Ge1 Pt1 S4 (P2/m) by r²SCAN+rVV10 → effective hole mass for density of states calculations 2.4 m_e, valence-band effective DOS at room temperature 9.2e+19 per cm³, energy offset between the first and second valence bands 0.03 eV
Cd(NO$_{3}$)(OH)·H$_{2}$O (Pbca) by r²SCAN+rVV10 → effective hole mass for density of states calculations 8.7 m_e, valence-band effective DOS at room temperature 6.5e+20 per cm³, energy offset between the first and second valence bands 0.00 eV
Br6 Pa1 Ti1 (C2/m) by r²SCAN+U+rVV10 → effective hole mass for density of states calculations 19 m_e, valence-band effective DOS at room temperature 2.1e+21 per cm³, separation of the two highest valence bands in the VBM spin channel 0.36 eV, energy offset to the valence-band maximum of the other spin channel 2.18 eV
Cl11 P1 W4 (P1) by r²SCAN+U+rVV10 → effective hole mass for density of states calculations 5.6 m_e, valence-band effective DOS at room temperature 3.3e+20 per cm³, separation of the two highest valence bands in the VBM spin channel 0.01 eV